Na2O [Fm-3m]
functional: r²SCAN
remark: doubtful
mh* (harmonic average over directions): 5.375 m0

rock-salt lithium chloride [Fm-3m]
functional: PBEsol
remark: doubtful
mh* (harmonic average over directions): 1.116 m0

marcasite-type OsP2 [Pnnm]
functional: LDA
remark: doubtful
mh* (harmonic average over directions): 0.979 m0

magnesium zinc selenide (MgZnSe2) [P3m1]
functional: PBEsol
mh* (harmonic average over directions): 0.334 m0
shear modulus (VRH average): 19.14 GPa
VRH-averaged elastic modulus E: 51.47 GPa
C11: 82.48 GPa
C12: 43.41 GPa

MoSe2Te2W [P-6m2], biaxially strained by -1.2% in the (0001) plane
functional: rev-vdW-DF2
remark: doubtful
mh* (harmonic average over directions): 0.651 m0

magnesium zinc oxide (MgZn3O4) [P3m1], +2% uniaxial deformation along [0001], cell otherwise fixed
functional: PBEsol
mh* (harmonic average over directions): 0.604 m0
total energy per atom referenced to zero strain: 2.675 meV per atom
axial stress under uniaxial loading (tensile positive): 3.940 GPa

scandium lutetium aluminum oxide (ScLuAl2O6) [I-42m]
functional: r²SCAN
mh* (harmonic average over directions): 1.176 m0

lanthanum yttrium scandium oxide (LaYSc2O6) [P3m1]
functional: PBEsol
remark: doubtful
mh* (harmonic average over directions): 1.221 m0